Computed values

Mo2MnVPt4 (Cmmm) | AM05 | mean density of states in a window of roughly ±0.2 eV centred on E$_{F}$: 0.845 states/eV per atom | spin polarization P close to the Fermi level: 8.53 % | largest atomic spin magnetic moment: 2.963 μ_B
Sc3PtZn3Si2 (P-62m), (10-10) surface, 22.5 Å film | HSE06 | mean density of states in a window of roughly ±0.2 eV centred on E$_{F}$: 0.268 states/eV per atom
Cu2Au (Immm), on the lattice of Pd2Au | HSE12s | mean density of states in a window of roughly ±0.2 eV centred on E$_{F}$: 0.234 states/eV per atom | Fermi velocity averaged over the Fermi surface: 12.11 10⁵ m/s
IrOs$_{5}$ (Amm2) | TM | mean density of states in a window of roughly ±0.2 eV centred on E$_{F}$: 0.577 states/eV per atom
TiN (titanium mononitride) (P6$_{3}$/mmc), input structure in space group P63/mmc | HSE06 | mean density of states in a window of roughly ±0.2 eV centred on E$_{F}$: 0.390 states/eV per atom | Fermi velocity averaged over the Fermi surface: 6.031 10⁵ m/s
Ca2Mn2P2N (C2/m), (010) surface, 3.7 Å film | PBEsol | mean density of states in a window of roughly ±0.2 eV centred on E$_{F}$: 0.475 states/eV per atom
Ni$_{2}$TiSi$_{3}$ (R3m), 1.5 GPa | WC | mean density of states in a window of roughly ±0.2 eV centred on E$_{F}$: 0.270 states/eV per atom
Ga$_{4}$Se$_{3}$S$_{2}$ (C2/m) | LDA | mean density of states in a window of roughly ±0.2 eV centred on E$_{F}$: 0.200 states/eV per atom
Rh$_{2}$Mo$_{5}$Ta (P$\bar{4}$m2), lattice fixed to that of TaV$_{5}$Rh$_{2}$ | r2SCAN+SOC | mean density of states in a window of roughly ±0.2 eV centred on E$_{F}$: 1.011 states/eV per atom
SnIn$_{2}$Ag$_{2}$Sb (P$\bar{4}$m2) | rVV10 | mean density of states in a window of roughly ±0.2 eV centred on E$_{F}$: 0.419 states/eV per atom
WVNbTa (F$\bar{4}$3m) | r2SCAN-L | mean density of states in a window of roughly ±0.2 eV centred on E$_{F}$: 1.296 states/eV per atom | Fermi velocity averaged over the Fermi surface: 4.878 10⁵ m/s
Ag5Cu3 (P2/m), +1.6% biaxial strain in the (001) plane | rMGGAC (remark: doubtful: the run may have ended in a false, metastable or unconverged electronic or spin state) | mean density of states in a window of roughly ±0.2 eV centred on E$_{F}$: 0.317 states/eV per atom
CrFe3PtNi (Pmm2), at 2.5 GPa | r²SCAN (remark: doubtful) | mean density of states in a window of roughly ±0.2 eV centred on E$_{F}$: 0.510 states/eV per atom | spin polarization P close to the Fermi level: -23.84 % | largest atomic spin magnetic moment: 2.979 μ_B
Hf3Zr3GaBi2 (P-62m) | HSE06 | mean density of states in a window of roughly ±0.2 eV centred on E$_{F}$: 0.272 states/eV per atom
ZnTa$_{3}$ (Pm$\bar{3}$n) | r²SCAN (remark: doubtful) | mean density of states in a window of roughly ±0.2 eV centred on E$_{F}$: 1.192 states/eV per atom
AlNi$_{2}$Sc (P4/mmm) | PBEsol | mean density of states in a window of roughly ±0.2 eV centred on E$_{F}$: 0.628 states/eV per atom | Fermi velocity averaged over the Fermi surface: 4.519 10⁵ m/s | Hill shear modulus: 46.62 GPa | VRH Young's modulus: 125.8 GPa | elastic stiffness coefficient c$_{11}$: 161.4 GPa | elastic stiffness coefficient c$_{12}$: 119.6 GPa